CuSe3Br in Pmna | HSE06 | G (polycrystalline average): 9.64 GPa | orientation-averaged Young's modulus: 24.5 GPa | ν (polycrystalline): 0.271 | elastic stiffness constant C<sub>11</sub>: 64.4 GPa | elastic stiffness constant C<sub>12</sub>: 10.1 GPa | elastic stiffness constant C<sub>13</sub>: 16.0 GPa
Cu2CeBa2S5 in C2/m, No. 12 | r2SCAN shifted to the HSE06 gap | long-wavelength refractive index: 2.62 | optical dielectric constant: 6.87 | refractive index n (λ = 589 nm): 3.00 | Δn (long-wavelength limit): 0.392 | birefringence at a wavelength of 589 nm: 0.634 | threshold energy for direct absorption of 1 per micrometer: 1.57 eV
chalcopyrite MgSiP<sub>2</sub>, (110) facet | RPBE (remark: on (110), next to Mg and P) | E<sub>a</sub>(H<sub>2</sub>(g) dissociative adsorption, RPBE): 0.703 eV | transition-state energy E<sub>TS</sub> for dissociative adsorption of H<sub>2</sub> with the RPBE functional: 0.70 eV | RPBE dissociative adsorption energy of H<sub>2</sub> (adjacent fragments): 0.66 eV
CuPt-ordered In<sub>0.5</sub>Ga<sub>0.5</sub>Sb in R3m, #160, neutral Sb vacancy, site 3a at 0 0 0.62, Sb-rich | r2SCAN+rVV10 | defect formation enthalpy ΔH<sub>f</sub>: 2.08 eV
KCaAsO<sub>4</sub>·8H<sub>2</sub>O in Amm2, #38 | r2SCAN+rVV10 | computed band gap E<sub>g</sub>: 5.05 eV
Ca<sub>2</sub>MnNbO<sub>6</sub> in P2<sub>1</sub>/m, #11 | r2SCAN+U | second-order elastic constant C<sub>46</sub>: 5.0 GPa
Fe<sub>3</sub>MoO<sub>6</sub> in Ia-3, #206 | r2SCAN+U, by a search for non-collinear orders | net magnetic moment (non-collinear calculation): 0.00 μB per formula unit
Fm-3m Cu (100)/P6<sub>3</sub>mc MgTe (11-20), coincidence cell 2 | r2SCAN+rVV10 (remark: this method failed a lab check: work of separation) | work of separation: 1.07 J m-2
TaSb<sub>2</sub> in C2/m, #12 | r2SCAN+SOC (remark: The undoped crystal's own electrons and holes change the coefficient by 10 μV/K or more up to 10²⁰ per cm³ at 300 K, up to 10²¹ at 600 K and up to 10²¹ at 900 K, and the second set's often at heavier doping and lower temperature too. Those values, of which some even have their sign reversed, hang on the overlap, and on giving electrons and holes the same relaxation time. HSE06 gives these bands no gap) | S<sub>undoped</sub>(300 K) with DOS scattering: -17 μV/K | S<sub>undoped</sub>(600 K) with DOS scattering: -23 μV/K | S<sub>undoped</sub>(900 K) with DOS scattering: -19 μV/K
ordered SnTe<sub>0.2</sub>Se<sub>0.8</sub> in C2/m, #12, n-type conduction | r2SCAN+SOC (remark: The undoped crystal's own electrons and holes change the coefficient by 10 μV/K or more up to 10¹⁸ per cm³ at 300 K, up to 10¹⁹ at 600 K and up to 10²⁰ at 900 K, and the second set's often at heavier doping and lower temperature too. Those values hang on the gap, and on giving electrons and holes the same relaxation time. r2SCAN usually makes a gap too narrow. HSE06 gives these bands a gap of 0.14 eV) | Seebeck coefficient at 300 K and a carrier concentration of 1e+18 cm⁻³: -257 μV/K | Seebeck coefficient at 300 K and a carrier concentration of 1e+19 cm⁻³: -272 μV/K | Seebeck coefficient at 300 K and a carrier concentration of 1e+20 cm⁻³: -104 μV/K | Seebeck coefficient at 300 K and a carrier concentration of 1e+21 cm⁻³: -28 μV/K
Hf<sub>2</sub>Mn in Fd-3m, #227 | r2SCAN (remark: without LO-TO splitting) | highest optical phonon frequency at Γ: 225 cm-1
La12InSi6 in Im-3 | r2SCAN | mean La Bader volume: 29.6 Å^3 | mean In Bader volume: 50.6 Å^3 | mean Si Bader volume: 29.1 Å^3